DFT results

- TaMoGe2Si2 (I41md): MACE-MPA-0 (machine-learned potential) volume of the conventional unit cell (24 atoms) 354.2 Å³
- hexagonal Hf6GaBi2 (P-62m): HSE volume of the conventional unit cell 198.4 Å³, number of formula units Z 1
- BaSr2Ga2Si2 (Immm): r²SCAN volume of the conventional unit cell (14 atoms) 395.5 Å³
- rhombohedral BaSrLa2CoTe2O12 (R3): r2SCAN+rVV10 volume of the conventional unit cell (hexagonal axes, Z = 3) 755.1 Å³
- rhombohedral Li2Mg2SiTe (R-3m): r²SCAN volume of the conventional unit cell (hexagonal axes) 396.7 Å³, number of formula units Z 3
- ErMnSn2 (Pbam): r²SCAN volume of the conventional unit cell (Z = 12) 1084 Å³
- monoclinic La2Ir5PtCd (Cm): BEEF-vdW volume of the conventional unit cell 361.0 Å³, number of formula units Z 2
- orthorhombic HfSiO4 (Cmmm): PET-MAD-S 1.6 (machine-learned potential) volume of the conventional unit cell (12 atoms) 121.2 Å³
- WPt2 (Immm): r²SCAN volume of the conventional unit cell 91.37 Å³, number of atoms in the cell 6
- monoclinic Bi4Se4I3Br (Pm): GGA-PBEsol volume of the conventional unit cell (12 atoms) 377.2 Å³
- rhombohedral TiBiFe2O6 (R3): GGA-PBEsol (remark: not the ground state) volume of the conventional unit cell (hexagonal axes) 344.5 Å³, number of formula units Z 3, volume per atom 11.48 Å³
- hexagonal Ce3FeC3 (P6_3/m): r²SCAN volume of the conventional unit cell 247.9 Å³, number of atoms in the cell 14
- rhombohedral MgPdF6 (R-3): r²SCAN volume of the conventional unit cell (hexagonal axes, Z = 3) 288.0 Å³
- W2MoSi5Ge (C2): PET-MAD-S 1.6 (machine-learned potential) volume of the conventional unit cell 243.5 Å³, number of formula units Z 2
- hexagonal YScCTe (P6_3mc): GGA-PBEsol volume of the conventional unit cell 156.7 Å³, number of formula units Z 2, volume per atom 19.58 Å³
- TiTaAlC (P63mc): HSE volume of the conventional unit cell (Z = 2) 111.3 Å³
- cubic CdSn (Pm-3m): PET-MAD-S 1.6 (machine-learned potential) volume of the conventional unit cell 49.14 Å³, number of atoms in the cell 2, volume per atom 24.57 Å³
- β-CoAl: r²SCAN volume of the conventional unit cell (2 atoms) 22.45 Å³
- LaSbIn2O6 (P-3m1): MACE-MPA-0+D3(BJ) (machine-learned potential) volume of the conventional unit cell 152.2 Å³, number of formula units Z 1
- rhombohedral HfTaC2 (R-3m): MACE-MPA-0 (machine-learned potential) volume of the conventional unit cell (hexagonal axes) 282.6 Å³, number of atoms in the cell 24
- tetragonal Zr2Nb3 (I4/mmm): GGA-PBE volume of the conventional unit cell (Z = 2) 199.8 Å³
- Sc3AlO6 (R3): GGA-PBEsol volume of the conventional unit cell (hexagonal axes) 322.1 Å³, number of atoms in the cell 30
- monoclinic La2ThSc3Bi4Sb2 (C2/m): r²SCAN volume of the conventional unit cell 739.9 Å³, number of atoms in the cell 24, volume per atom 30.83 Å³
- monoclinic NaSbF4 (P2_1/c): r2SCAN+rVV10 volume of the conventional unit cell (24 atoms) 351.8 Å³
- K2Pt3Te4 (Fmmm): r²SCAN volume of the conventional unit cell 1108 Å³, number of atoms in the cell 36, volume per atom 30.78 Å³
- rhombohedral Mo2W2Cr9 (R3m): GGA-PBEsol volume of the conventional unit cell (hexagonal axes, Z = 3) 493.8 Å³, volume per atom 12.66 Å³
- hexagonal ScTi5 (P-62m): OFR2 volume of the conventional unit cell (Z = 1) 107.7 Å³, volume per atom 17.95 Å³
- hexagonal Y3Ag2Hg3 (P-62m): r2SCAN+rVV10 volume of the conventional unit cell 188.3 Å³, number of formula units Z 1, volume per atom 23.54 Å³
- cubic Ti (Fm-3m): SevenNet-l3i5 (machine-learned potential) volume of the conventional unit cell (4 atoms) 69.32 Å³
- hexagonal YScO3 (P6_3cm): r²SCAN volume of the conventional unit cell (30 atoms) 401.1 Å³
- monoclinic Sr3Ga2P4 (C2/c): r²SCAN volume of the conventional unit cell (36 atoms) 898.6 Å³, volume per atom 24.96 Å³
- CO2 (C2/c): PET-OMAD-S (machine-learned potential) volume of the conventional unit cell 185.2 Å³, number of formula units Z 8